orthorhombic SrPdTl2 [Cmcm]
functional: r²SCAN
spin polarization of the current (negative for minority spin): 0.00 %
minimum plasma energy ħω_p over all directions: 3.94 eV
largest principal plasma frequency: 4.88 eV
electron mean free path–resistivity product λρ_0: 16.3 10⁻¹⁶ Ω m²
best-axis ρλ product: 13.3 10⁻¹⁶ Ω m²
ρλ figure of merit along the least favorable axis: 19.5 10⁻¹⁶ Ω m²

K5Bi2Sb2 [C2/m]
functional: r²SCAN
spin polarization of the current (negative for minority spin): 0.00 %
minimum plasma energy ħω_p over all directions: 0.43 eV
largest principal plasma frequency: 1.85 eV
electron mean free path–resistivity product λρ_0: 117.2 10⁻¹⁶ Ω m²
best-axis ρλ product: 47.4 10⁻¹⁶ Ω m²
ρλ figure of merit along the least favorable axis: 735.7 10⁻¹⁶ Ω m²

tetragonal NbNi5Cu2 [I4/mmm]
functional: r²SCAN
spin polarization of the current (negative for minority spin): 0.00 %
minimum plasma energy ħω_p over all directions: 2.75 eV
largest principal plasma frequency: 3.60 eV
electron mean free path–resistivity product λρ_0: 19.5 10⁻¹⁶ Ω m²
best-axis ρλ product: 16.7 10⁻¹⁶ Ω m²
ρλ figure of merit along the least favorable axis: 21.3 10⁻¹⁶ Ω m²

monoclinic Tb3HfS6 [P21/m]
functional: r2SCAN+rVV10
spin polarization of the current (negative for minority spin): -7 %
RMS Fermi velocity vF,rms: 2.29 10⁵ m/s
minimum plasma energy ħω_p over all directions: 0.79 eV
electron mean free path–resistivity product λρ_0: 70.3 10⁻¹⁶ Ω m²
best-axis ρλ product: 42.2 10⁻¹⁶ Ω m²
ρλ figure of merit along the least favorable axis: 222.4 10⁻¹⁶ Ω m²